ScAlN$_{2}$ [R$\bar{3}$m]
functional: r2SCAN-L
volume of the unit cell (hexagonal axes): 235.2 Å³
number of formula units Z: 6

CdS [P63mc]
functional: MACE-MPA-0 (machine-learned potential)
volume of the unit cell: 315.7 Å³
number of atoms in the cell: 12

CoMnIO6 [P-31c]
functional: r2SCAN+U
volume of the unit cell: 198.2 Å³
number of formula units Z: 2

ordered Mg$_{0.5}$Zn$_{0.5}$Se [Pmn2$_{1}$]
functional: PBEsol
volume of the unit cell (8 atoms): 176.3 Å³
volume per atom: 22.04 Å³

MgPt$_{3}$Cu$_{2}$ [Cmmm]
functional: r²SCAN
volume of the unit cell (12 atoms): 168.6 Å³
volume per atom: 14.05 Å³

NaAu [P2$_{1}$3]
functional: r²SCAN
volume of the unit cell (Z = 4): 170.6 Å³

BaCdAu$_{2}$(CN)$_{6}$ [Imm2]
functional: r²SCAN
volume of the unit cell: 771.2 Å³
number of formula units Z: 2

ScTeH [P$\bar{6}$m2]
functional: MS2
volume of the unit cell: 49.06 Å³
number of atoms in the cell: 3
volume per atom: 16.35 Å³

Ba2 O6 Ru1 Sc1 [Fm3̄m]
functional: r²SCAN
remark: not the ground state
volume of the unit cell: 541.8 Å³
number of atoms in the cell: 40

CaV$_{2}$O$_{6}$ [C2/m]
functional: MACE-MPA-0 (machine-learned potential)
remark: doubtful: it relaxed to a cell whose proportions differ from the given one's by over 8%
volume of the unit cell (Z = 2): 291.6 Å³
volume per atom: 16.20 Å³

Y$_{17}$Zr$_{20}$N$_{40}$ [R$\bar{3}$m]
functional: r²SCAN
volume of the unit cell (hexagonal axes): 3160 Å³
number of formula units Z: 3

HoN [Fm-3m]
functional: PBEsol
volume of the unit cell (Z = 4): 112.1 Å³
volume per atom: 14.01 Å³

CsCu$_{6}$O$_{8}$ [Immm]
functional: r²SCAN
volume of the unit cell: 663.9 Å³
number of formula units Z: 2

Hf$_{2}$GaC [R3m]
functional: r²SCAN
volume of the unit cell (hexagonal axes, Z = 3): 195.1 Å³

Zr$_{2}$Au$_{3}$Al$_{5}$ [Cmc2$_{1}$]
functional: r2SCAN+rVV10
volume of the unit cell (Z = 4): 698.8 Å³
volume per atom: 17.47 Å³

Mn$_{2}$TiO$_{6}$ [C2/m]
functional: r2SCAN+U+rVV10
volume of the unit cell: 193.3 Å³
number of formula units Z: 2
volume per atom: 10.74 Å³

HfMgTi$_{2}$Bi$_{2}$ [I4mm]
functional: vdW-DF-C09
volume of the unit cell (Z = 2): 266.9 Å³

Hg6Se5Te [P3m1]
functional: r²SCAN
volume of the unit cell (12 atoms): 366.7 Å³

Ca1 O7 Si2 Sn1 [C2]
functional: r2SCAN+D3(BJ)
volume of the unit cell (Z = 2): 262.2 Å³

Si4Sn3Ge [P1]
functional: HSEsol
volume of the unit cell: 198.0 Å³
number of formula units Z: 1

MnFe3Si2 [P-3m1]
functional: PBE
volume of the unit cell: 64.62 Å³
number of atoms in the cell: 6

Ca$_{2}$GaSiC$_{6}$ [P3m1]
functional: r²SCAN
volume of the unit cell (Z = 1): 139.9 Å³
volume per atom: 13.99 Å³

KS [P$\bar{6}$m2]
functional: r²SCAN
volume of the unit cell: 122.6 Å³
number of atoms in the cell: 4
volume per atom: 30.65 Å³

rock-salt CsF [Fm-3m]
functional: r²SCAN
volume of the unit cell: 217.6 Å³
number of atoms in the cell: 8